formula, symmetry, theory, result
PdSnS4, C2/m, r2SCAN+rVV10, electron mass within layers 0.61 m_e; electron density of states mass 2.3 m_e; effective density of conduction states at 300 K 8.8e+19 per cm³; distance to the next conduction band 0.52 eV; hole mass 0.70 m_e; hole mass within layers 1.7 m_e
ScLiCl4, P2/m, r2SCAN+rVV10, electron mass within layers 1.3 m_e; electron density of states mass 7.2 m_e; effective density of conduction states at 300 K 4.8e+20 per cm³; distance to the next conduction band 0.88 eV; hole mass 2.1 m_e; hole mass within layers 4.0 m_e
TaNaOCl4, C2, r2SCAN+rVV10, electron mass within layers 1.0 m_e; electron density of states mass 2.7 m_e; effective density of conduction states at 300 K 1.1e+20 per cm³; distance to the next conduction band 0.15 eV; hole mass 3.2 m_e; hole mass within layers 2.3 m_e
Pu2BrCl8, P-1, r2SCAN+rVV10, electron mass within layers 11 m_e; electron density of states mass 12 m_e; effective density of conduction states at 300 K 1.1e+21 per cm³; distance to the next conduction band of its spin 0.17 eV; hole mass 10 m_e; hole mass within layers 13 m_e